Simulation summary

## trigonal Y2CF2 in No. 164
r²SCAN + spin-orbit coupling results
remark: The undoped crystal's own electrons and holes change the coefficient by 10 μV/K or more up to 10¹⁸ per cm³ at 900 K, and the second set's often at heavier doping and lower temperature too. Those values hang on the gap, and on giving electrons and holes the same relaxation time. r2SCAN usually makes a gap too narrow. HSE06 gives these bands a gap of 1.94 eV
S_undoped(900 K) with DOS scattering: -808 μV K⁻¹

## hexagonal BaCuBi in No. 194
r²SCAN + spin-orbit coupling results
remark: The undoped crystal's own electrons and holes change the coefficient by 10 μV/K or more up to 10²⁰ per cm³ at 300 K, up to 10²⁰ at 600 K and up to 10²⁰ at 900 K, and the second set's often at heavier doping and lower temperature too. Those values, of which some even have their sign reversed, hang on the overlap, and on giving electrons and holes the same relaxation time. r2SCAN can close a real gap
S_undoped(300 K) with DOS scattering: 80 μV K⁻¹
S_undoped(600 K) with DOS scattering: 73 μV K⁻¹
S_undoped(900 K) with DOS scattering: 60 μV K⁻¹

## tetragonal LaAg5F8 in No. 119
r²SCAN + spin-orbit coupling results
remark: The undoped crystal's own electrons and holes change the coefficient by 10 μV/K or more up to 10¹⁹ per cm³ at 900 K, and the second set's often at heavier doping and lower temperature too. Those values hang on the gap, and on giving electrons and holes the same relaxation time. r2SCAN usually makes a gap too narrow. HSE06 gives these bands a gap of 2.62 eV; The holes are so heavy that they may hop rather than move in bands, which the calculation assumes
S_undoped(900 K) with DOS scattering: -667 μV K⁻¹

## SrCuSbOSe2 in P21/m
HSE06 + spin-orbit coupling results
S_undoped(900 K) with DOS scattering: -933 μV K⁻¹

## monoclinic MgSnAsP in No. 9
r²SCAN + spin-orbit coupling results
S_undoped(900 K) with DOS scattering: -751 μV K⁻¹

## monoclinic CsCu2Sc3Te6 in No. 12
HSE06 + spin-orbit coupling results
S_undoped(300 K) with DOS scattering: 745 μV K⁻¹
S_undoped(600 K) with DOS scattering: 391 μV K⁻¹
S_undoped(900 K) with DOS scattering: 264 μV K⁻¹

## Ag2CrO4 in Fd-3m
r²SCAN + spin-orbit coupling results
remark: The undoped crystal's own electrons and holes change the coefficient by 10 μV/K or more up to 10¹⁸ per cm³ at 900 K, and the second set's often at heavier doping and lower temperature too. Those values hang on the gap, and on giving electrons and holes the same relaxation time. r2SCAN usually makes a gap too narrow. HSE06 gives these bands a gap of 2.42 eV
S_undoped(900 K) with DOS scattering: 413 μV K⁻¹

## 1T-ZrS2 in No. 164
r²SCAN + spin-orbit coupling results
remark: The undoped crystal's own electrons and holes change the coefficient by 10 μV/K or more up to 10¹⁸ per cm³ at 900 K, and the second set's often at heavier doping and lower temperature too. Those values hang on the gap, and on giving electrons and holes the same relaxation time. r2SCAN usually makes a gap too narrow. HSE06 gives these bands a gap of 1.66 eV
S_undoped(600 K) with DOS scattering: 213 μV K⁻¹
S_undoped(900 K) with DOS scattering: 209 μV K⁻¹

## monoclinic BiTeSe3 in No. 11
HSE06 + spin-orbit coupling results
S_undoped(300 K) with DOS scattering: 12 μV K⁻¹
S_undoped(600 K) with DOS scattering: 13 μV K⁻¹
S_undoped(900 K) with DOS scattering: 12 μV K⁻¹

## monoclinic BaAuSe3 in No. 11
r²SCAN + spin-orbit coupling results
remark: The undoped crystal's own electrons and holes change the coefficient by 10 μV/K or more up to 10²¹ per cm³ at 300 K, up to 10²¹ at 600 K and up to 10²¹ at 900 K, and the second set's often at heavier doping and lower temperature too. Those values, of which some even have their sign reversed, hang on the overlap, and on giving electrons and holes the same relaxation time. r2SCAN can close a real gap. HSE06 gives these bands no gap
S_undoped(300 K) with DOS scattering: 1 μV K⁻¹
S_undoped(600 K) with DOS scattering: 2 μV K⁻¹
S_undoped(900 K) with DOS scattering: 1 μV K⁻¹

## tetragonal MgCdSi2As4 in No. 82
HSE06 + spin-orbit coupling results
S_undoped(900 K) with DOS scattering: -706 μV K⁻¹

## orthorhombic SrMg2CrN4 in No. 31
r²SCAN + spin-orbit coupling results
S_undoped(900 K) with DOS scattering: 560 μV K⁻¹